DFT results

| crystal | symmetry | method | result |
|---|---|---|---|
| ZrZn3 | Pmmn | DFT-r2SCAN | CIELAB lightness 73; a* value 1; CIE b* 7; CIE 1976 a,b chroma 7 |
| RhAl4Ge | I4_1/amd | DFT-r2SCAN | rigidity modulus 54.2 GPa; Young modulus 139 GPa; Poisson's ratio ν 0.28; volumetric mass density 4.49 g/cm^3; modulus of hydrostatic compression 105 GPa; universal elastic anisotropy (A_U) 0.39 |